{"formula": "GdScO3", "sg": "R-3", "case": "at 600 K", "xc": "r²SCAN", "percentage ratio of third-order to harmonic forces under classical thermal sampling": 20, "Γ_4ph as a percentage of Γ_total for heat-carrying phonons": 7, "100 × κ_C/(κ_P + κ_C)": 16}
{"formula": "Ni3O4", "sg": "Cmmm", "case": "T/K = 600", "xc": "r2SCAN+U", "percentage ratio of third-order to harmonic forces under classical thermal sampling": 19, "Γ_4ph as a percentage of Γ_total for heat-carrying phonons": 8, "100 × κ_C/(κ_P + κ_C)": 4}
{"formula": "InFeLa3S7", "sg": "P6_3", "case": "T/K = 300", "xc": "r²SCAN", "percentage ratio of third-order to harmonic forces under classical thermal sampling": 19, "Γ_4ph as a percentage of Γ_total for heat-carrying phonons": 8, "100 × κ_C/(κ_P + κ_C)": 32}
{"formula": "sulvanite Cu3NbTe4", "sg": "P-43m", "case": "at 300 K", "xc": "r2SCAN+rVV10", "percentage ratio of third-order to harmonic forces under classical thermal sampling": 19, "Γ_4ph as a percentage of Γ_total for heat-carrying phonons": 9, "100 × κ_C/(κ_P + κ_C)": 1}
{"formula": "YbRbO2", "sg": "R-3m", "case": "T/K = 600", "xc": "r²SCAN", "percentage ratio of third-order to harmonic forces under classical thermal sampling": 25, "Γ_4ph as a percentage of Γ_total for heat-carrying phonons": 22, "100 × κ_C/(κ_P + κ_C)": 5}
{"formula": "LuGd7O12", "sg": "I2_12_12_1", "case": "T/K = 300", "xc": "r²SCAN", "percentage ratio of third-order to harmonic forces under classical thermal sampling": 15, "Γ_4ph as a percentage of Γ_total for heat-carrying phonons": 3, "100 × κ_C/(κ_P + κ_C)": 7}
{"formula": "RuCoSr2O6", "sg": "C2/m", "case": "T/K = 600", "xc": "r2SCAN+U", "percentage ratio of third-order to harmonic forces under classical thermal sampling": 23, "Γ_4ph as a percentage of Γ_total for heat-carrying phonons": 20, "100 × κ_C/(κ_P + κ_C)": 27}
{"formula": "Mg2Na3P5O16", "sg": "P2/c", "case": "T/K = 300", "xc": "r²SCAN", "percentage ratio of third-order to harmonic forces under classical thermal sampling": 14, "Γ_4ph as a percentage of Γ_total for heat-carrying phonons": 20, "100 × κ_C/(κ_P + κ_C)": 36}
{"formula": "PtBaGeO6", "sg": "P312", "case": "T/K = 300", "xc": "r²SCAN", "percentage ratio of third-order to harmonic forces under classical thermal sampling": 15, "Γ_4ph as a percentage of Γ_total for heat-carrying phonons": 7, "100 × κ_C/(κ_P + κ_C)": 3}
{"formula": "Pt2BaP3", "sg": "P2_1/c", "case": "T/K = 300", "xc": "r²SCAN", "percentage ratio of third-order to harmonic forces under classical thermal sampling": 16, "Γ_4ph as a percentage of Γ_total for heat-carrying phonons": 9, "100 × κ_C/(κ_P + κ_C)": 6}
{"formula": "moganite-type AlPO4", "case": "T/K = 300", "xc": "r²SCAN", "percentage ratio of third-order to harmonic forces under classical thermal sampling": 13}
{"formula": "MgSiP2", "sg": "Pna2_1", "case": "T/K = 300", "xc": "r²SCAN", "percentage ratio of third-order to harmonic forces under classical thermal sampling": 17, "Γ_4ph as a percentage of Γ_total for heat-carrying phonons": 7, "100 × κ_C/(κ_P + κ_C)": 1}